r²SCAN+rVV10 predicts that RuCs$_2$Br$_5$Cl (I4mm, no. 107) has an electron DOS effective mass of 13 m_0, an effective conduction band density of states (300 K) of 1.2e+21 per cm³, an energy separation to the next conduction band of the same spin of 0.00 eV, a hole eff. mass of 3.1 m_0, a density-of-states mass m$_d$* for holes of 3.8 m_0 and an effective density of states in the valence band at 300 K of 1.9e+20 per cm³.

r²SCAN+rVV10 predicts that C14H12Fe2N2O6 (P21/c) has an electron DOS effective mass of 9.3 m_0, an effective conduction band density of states (300 K) of 7.1e+20 per cm³, an E$_{CB2}$ − E$_{CB1}$ of 0.00 eV, a hole eff. mass of 24 m_0, a density-of-states mass m$_d$* for holes of 12 m_0 and an effective density of states in the valence band at 300 K of 1e+21 per cm³.

r2SCAN predicts that NdSb$_5$O$_{12}$ (R-3m, no. 166) has an electron DOS effective mass of 3.6 m_0, an effective conduction band density of states (300 K) of 1.7e+20 per cm³, an E$_{CB2}$ − E$_{CB1}$ of 1.00 eV, a hole eff. mass of 2.1 m_0, a density-of-states mass m$_d$* for holes of 7.1 m_0 and an effective density of states in the valence band at 300 K of 4.7e+20 per cm³.

r²SCAN+U predicts that Fe5Nb(PO4)6 (P1) has an electron DOS effective mass of 6.7 m_0, an effective conduction band density of states (300 K) of 4.3e+20 per cm³, an energy separation to the next conduction band of the same spin of 0.00 eV, a ΔE from CBM to opposite-spin CBM of 0.19 eV, a density-of-states mass m$_d$* for holes of 15 m_0 and an effective density of states in the valence band at 300 K of 1.5e+21 per cm³.

r²SCAN+rVV10 predicts that C$_{34}$H$_{20}$F$_4$O$_2$ (P-1, no. 2) has an electron DOS effective mass of 5.3 m_0, an effective conduction band density of states (300 K) of 3e+20 per cm³, an E$_{CB2}$ − E$_{CB1}$ of 0.18 eV, a hole eff. mass of 2.2 m_0, a density-of-states mass m$_d$* for holes of 5.2 m_0 and an effective density of states in the valence band at 300 K of 3e+20 per cm³.

r²SCAN+rVV10 predicts that the rubidium strontium iridium chloride RbSrIrCl$_6$ (P312, no. 149) has an electron DOS effective mass of 8.0 m_0, an effective conduction band density of states (300 K) of 5.7e+20 per cm³, an E$_{CB2}$ − E$_{CB1}$ of 0.04 eV, a hole eff. mass of 7.1 m_0, a density-of-states mass m$_d$* for holes of 12 m_0 and an effective density of states in the valence band at 300 K of 1e+21 per cm³.

r²SCAN+U predicts that TaCoFrO$_2$F$_4$ (C2, no. 5) has an electron DOS effective mass of 5.5 m_0, an effective conduction band density of states (300 K) of 3.2e+20 per cm³, an energy separation to the next conduction band of the same spin of 0.00 eV, a hole eff. mass of 15 m_0, a density-of-states mass m$_d$* for holes of 14 m_0 and an effective density of states in the valence band at 300 K of 1.4e+21 per cm³.

r²SCAN+U predicts that CaMoO3 (C2/c) has an electron DOS effective mass of 5.6 m_0, an effective conduction band density of states (300 K) of 3.3e+20 per cm³, an energy separation to the next conduction band of the same spin of 0.01 eV, a hole eff. mass of 6.2 m_0, a density-of-states mass m$_d$* for holes of 10 m_0 and an effective density of states in the valence band at 300 K of 8e+20 per cm³.

r2SCAN gives SrCaBiCmO$_6$ (P-1, no. 2) an electron DOS effective mass of 0.59 m_0, an effective conduction band density of states (300 K) of 1.1e+19 per cm³, an energy separation to the next conduction band of the same spin of 0.08 eV, a hole eff. mass of 9.6 m_0, a density-of-states mass m$_d$* for holes of 8.8 m_0 and an effective density of states in the valence band at 300 K of 6.6e+20 per cm³.

r²SCAN+rVV10 gives the scandium iodide ScI$_3$ (R-3, no. 148) an electron DOS effective mass of 8.4 m_0, an effective conduction band density of states (300 K) of 6.1e+20 per cm³, an E$_{CB2}$ − E$_{CB1}$ of 0.00 eV, a hole eff. mass of 1.1 m_0, a density-of-states mass m$_d$* for holes of 2.6 m_0 and an effective density of states in the valence band at 300 K of 1.1e+20 per cm³.

r2SCAN gives the hafnium zirconium oxide HfZrO$_4$ (I4$_1$md, no. 109) an electron DOS effective mass of 3.2 m_0, an effective conduction band density of states (300 K) of 1.4e+20 per cm³, an E$_{CB2}$ − E$_{CB1}$ of 0.00 eV, a hole eff. mass of 2.0 m_0, a density-of-states mass m$_d$* for holes of 2.0 m_0 and an effective density of states in the valence band at 300 K of 7.1e+19 per cm³.

r2SCAN gives RbBaBiO4 (I4mm) an electron DOS effective mass of 0.72 m_0, an effective conduction band density of states (300 K) of 1.5e+19 per cm³, an E$_{CB2}$ − E$_{CB1}$ of 3.91 eV, a hole eff. mass of 4.6 m_0, a density-of-states mass m$_d$* for holes of 11 m_0 and an effective density of states in the valence band at 300 K of 9e+20 per cm³.

r2SCAN gives Sc2(TeO3)3 (P21/c) an electron DOS effective mass of 4.7 m_0, an effective conduction band density of states (300 K) of 2.6e+20 per cm³, an E$_{CB2}$ − E$_{CB1}$ of 0.00 eV, a hole eff. mass of 6.9 m_0, a density-of-states mass m$_d$* for holes of 9.1 m_0 and an effective density of states in the valence band at 300 K of 6.8e+20 per cm³.

As measured, ZnS (phase not stated) has a hole mass of 0.59 m_e. r2SCAN gives ZnS (P63mc) an electron DOS effective mass of 0.20 m_0, an effective conduction band density of states (300 K) of 2.3e+18 per cm³, an E$_{CB2}$ − E$_{CB1}$ of 0.00 eV, a hole eff. mass of 1.3 m_0, a density-of-states mass m$_d$* for holes of 2.1 m_0 and an effective density of states in the valence band at 300 K of 7.4e+19 per cm³.

r2SCAN gives BaCuSF (P4/nmm) an electron DOS effective mass of 0.60 m_0, an effective conduction band density of states (300 K) of 1.2e+19 per cm³, an E$_{CB2}$ − E$_{CB1}$ of 0.39 eV, a hole eff. mass of 1.3 m_0, a density-of-states mass m$_d$* for holes of 4.3 m_0 and an effective density of states in the valence band at 300 K of 2.3e+20 per cm³.

r²SCAN+rVV10 predicts that K2ReI4Cl2 (C2/m) has an electron DOS effective mass of 6.2 m_0, an effective conduction band density of states (300 K) of 3.8e+20 per cm³, an energy separation to the next conduction band of the same spin of 0.07 eV, a hole eff. mass of 1.8 m_0, a density-of-states mass m$_d$* for holes of 2.5 m_0 and an effective density of states in the valence band at 300 K of 9.7e+19 per cm³.

r²SCAN+rVV10 predicts that the cesium rubidium bismuth arsenide Cs$_4$Rb$_2$BiAs (P-6m2, no. 187) has an electron DOS effective mass of 0.17 m_0, an effective conduction band density of states (300 K) of 1.8e+18 per cm³, an E$_{CB2}$ − E$_{CB1}$ of 1.66 eV, a hole eff. mass of 1.8 m_0, a density-of-states mass m$_d$* for holes of 3.4 m_0 and an effective density of states in the valence band at 300 K of 1.6e+20 per cm³.

r²SCAN+rVV10 predicts that Zn$_2$CsSbBr$_8$ (R-3, no. 148) has an electron DOS effective mass of 1.5 m_0, an effective conduction band density of states (300 K) of 4.8e+19 per cm³, an E$_{CB2}$ − E$_{CB1}$ of 0.19 eV, a hole eff. mass of 8.2 m_0, a density-of-states mass m$_d$* for holes of 13 m_0 and an effective density of states in the valence band at 300 K of 1.2e+21 per cm³.

r²SCAN+rVV10 predicts that CdNa$_2$Ge$_2$Se$_6$ (Cc, no. 9) has an electron DOS effective mass of 1.2 m_0, an effective conduction band density of states (300 K) of 3.3e+19 per cm³, an E$_{CB2}$ − E$_{CB1}$ of 0.00 eV, a hole eff. mass of 1.3 m_0, a density-of-states mass m$_d$* for holes of 1.4 m_0 and an effective density of states in the valence band at 300 K of 4e+19 per cm³.

r²SCAN+rVV10 gives C$_9$H$_{15}$N$_3$O$_6$S (P-1, no. 2) an electron DOS effective mass of 4.3 m_0, an effective conduction band density of states (300 K) of 2.2e+20 per cm³, an E$_{CB2}$ − E$_{CB1}$ of 0.04 eV, a hole eff. mass of 8.0 m_0, a density-of-states mass m$_d$* for holes of 9.6 m_0 and an effective density of states in the valence band at 300 K of 7.5e+20 per cm³.

r2SCAN predicts that the barium strontium fluoride BaSr$_2$F$_8$ (Cm, no. 8) has an electron DOS effective mass of 13 m_0, an effective conduction band density of states (300 K) of 1.2e+21 per cm³, an energy separation to the next conduction band of the same spin of 0.22 eV, a hole eff. mass of 17 m_0, a density-of-states mass m$_d$* for holes of 12 m_0 and an effective density of states in the valence band at 300 K of 1e+21 per cm³.

r²SCAN+rVV10 predicts that Nb3SeICl6 (P3m1) has an electron DOS effective mass of 6.3 m_0, an effective conduction band density of states (300 K) of 4e+20 per cm³, an E$_{CB2}$ − E$_{CB1}$ of 0.65 eV, a hole eff. mass of 7.8 m_0, a density-of-states mass m$_d$* for holes of 12 m_0 and an effective density of states in the valence band at 300 K of 1e+21 per cm³.

r²SCAN+U predicts that Ni$_4$B$_2$S$_6$O$_{25}$ (P-3, no. 147) has an electron DOS effective mass of 24 m_0, an effective conduction band density of states (300 K) of 3e+21 per cm³, an energy separation to the next conduction band of the same spin of 0.00 eV, a ΔE from CBM to opposite-spin CBM of 2.07 eV, a hole eff. mass of 12 m_0 and a density-of-states mass m$_d$* for holes of 9.8 m_0.

r²SCAN+rVV10 predicts that the strontium indium sulfide Sr$_5$InS$_6$ (C2/m, no. 12) has an electron DOS effective mass of 3.9 m_0, an effective conduction band density of states (300 K) of 2e+20 per cm³, an energy separation to the next conduction band of the same spin of 0.99 eV, a hole eff. mass of 9.0 m_0, a density-of-states mass m$_d$* for holes of 12 m_0 and an effective density of states in the valence band at 300 K of 1e+21 per cm³.

r²SCAN+rVV10 gives C$_8$H$_{20}$Cl$_3$NPd (Immm, no. 71) an electron DOS effective mass of 12 m_0, an effective conduction band density of states (300 K) of 9.8e+20 per cm³, an E$_{CB2}$ − E$_{CB1}$ of 0.11 eV, a density-of-states mass m$_d$* for holes of 18 m_0, an effective density of states in the valence band at 300 K of 1.8e+21 per cm³ and a splitting of the top two valence bands of 0.03 eV.

r²SCAN+rVV10 predicts that C$_{14}$H$_{10}$BrN$_3$O$_3$S (P-1, no. 2) has an electron DOS effective mass of 5.6 m_0, an effective conduction band density of states (300 K) of 3.4e+20 per cm³, an E$_{CB2}$ − E$_{CB1}$ of 0.13 eV, a hole eff. mass of 12 m_0, a density-of-states mass m$_d$* for holes of 9.4 m_0 and an effective density of states in the valence band at 300 K of 7.2e+20 per cm³.

r²SCAN+rVV10 predicts that the cesium tantalum iodide CsTaI$_6$ (C2/c, no. 15) has an electron DOS effective mass of 3.3 m_0, an effective conduction band density of states (300 K) of 1.5e+20 per cm³, an E$_{CB2}$ − E$_{CB1}$ of 0.00 eV, a hole eff. mass of 1.0 m_0, a density-of-states mass m$_d$* for holes of 2.0 m_0 and an effective density of states in the valence band at 300 K of 6.9e+19 per cm³.

r2SCAN gives AlSiCN (P3m1, no. 156) an electron DOS effective mass of 1.3 m_0, an effective conduction band density of states (300 K) of 3.7e+19 per cm³, an E$_{CB2}$ − E$_{CB1}$ of 0.80 eV, a hole eff. mass of 1.1 m_0, a density-of-states mass m$_d$* for holes of 2.2 m_0 and an effective density of states in the valence band at 300 K of 8.3e+19 per cm³.

r²SCAN+rVV10 gives Fr$_2$SiP$_2$ (Ibam, no. 72) an electron DOS effective mass of 1.1 m_0, an effective conduction band density of states (300 K) of 2.7e+19 per cm³, an E$_{CB2}$ − E$_{CB1}$ of 0.11 eV, a hole eff. mass of 0.94 m_0, a density-of-states mass m$_d$* for holes of 1.1 m_0 and an effective density of states in the valence band at 300 K of 2.8e+19 per cm³.

r²SCAN+rVV10 predicts that Li₃Se₈UY₃ (#166) has an electron DOS effective mass of 7.4 m_0, an effective conduction band density of states (300 K) of 5.1e+20 per cm³, an energy separation to the next conduction band of the same spin of 0.08 eV, a hole eff. mass of 14 m_0, a density-of-states mass m$_d$* for holes of 11 m_0 and an effective density of states in the valence band at 300 K of 8.9e+20 per cm³.

r2SCAN predicts that Li$_7$N$_2$Br (Cmmm, no. 65) has an electron DOS effective mass of 0.37 m_0, an effective conduction band density of states (300 K) of 5.7e+18 per cm³, an E$_{CB2}$ − E$_{CB1}$ of 1.90 eV, a hole eff. mass of 1.8 m_0, a density-of-states mass m$_d$* for holes of 2.7 m_0 and an effective density of states in the valence band at 300 K of 1.1e+20 per cm³.

r2SCAN gives the potassium carbide K$_2$C$_2$ (I4$_1$/acd, no. 142) an electron DOS effective mass of 2.2 m_0, an effective conduction band density of states (300 K) of 8.2e+19 per cm³, an E$_{CB2}$ − E$_{CB1}$ of 0.00 eV, a hole eff. mass of 8.3 m_0, a density-of-states mass m$_d$* for holes of 18 m_0 and an effective density of states in the valence band at 300 K of 1.9e+21 per cm³.